Computed values

LDA (VWN) run on FePt2Hg (P4/mmm) finished: near-Fermi-level density of states (DOS, window half-width ≈ 0.2 eV) = 0.657 states/eV per atom, average Fermi velocity = 4.414 10⁵ m/s, spin polarisation in the vicinity of the Fermi level = -56.41 %, maximum spin magnetic moment on a single atom = 2.991 μB
DFT (r2SCAN) run on CaAgZn2 (Cmcm) finished: real part of the dielectric function at 633 nm = -13, imaginary part of the dielectric function at 633 nm = 15
DFT (r2SCAN) run on Ti6Ga2N (P4/mmm) finished: Ti–N nearest-neighbor distance = 2.05 Å, nearest-neighbour Ti–Ti distance = 2.79 Å, Ti–Ga nearest-neighbor distance = 2.84 Å
r²SCAN+rVV10 run on monoclinic Ni3Sn4(20-1) grown on orthorhombic LaOS(111) (remark: this method failed a lab check: work of separation) finished: work of separation per unit area = 1.13 J/m2